DFT results

formula  symmetry  functional  remark  result
delafossite CuFeO2  R-3m  revPBE+D3  in its own antiferromagnetic order  magnetic moment 0.00 μB/formula unit
Cr2GaC  P63/mmc  MS2  in its own antiferromagnetic order  magnetic moment 0.00 μB per formula unit
Cr2F5  C2/m  r2SCAN+U  -  net magnetic moment 7.0 μB per formula unit
Ca2GaSnN3  P-1  r²SCAN  -  magnetic moment 0.00 μB/formula unit
Bi2ZnTiO6  Amm2  HSE06+D3  -  net moment 0.00 μB/formula unit
Hf5Ge2Si3O20  I-4  r²SCAN  -  net moment 0.00 μB/formula unit
V$_3$Al  No. 223  rSCAN  other calculations of this phase find no net moment  total spin moment 1.89 μB per formula unit
Sc$_2$GaTiO$_5$  No. 11  r2SCAN+U  -  magnetic moment 0.00 μB/formula unit